Calculated properties

| compound | space group | case | functional | zero-phonon energy for hole capture at a centre of charge 0 [eV] | dFC (hole capture, initial charge state 0) [eV] | mean energy of the phonons coupled to hole capture by a centre of charge 0 [meV] | S (Huang–Rhys, lower bound) for h⁺ capture at q = 0 | classical energy barrier for hole capture by multiphonon emission at charge 0 [eV] | Eem (radiative h⁺ capture, initial charge 0) [eV] |
|---|---|---|---|---|---|---|---|---|---|
| HfZr3O8 | #1 | Cl on the O site, 1a position with (x, y, z) = (0.34, 0.36, 0.4) | r2SCAN with HSE06 band edges | 4.76 | 0.68 | 69 | 9.8 | 6.13 | 4.08 |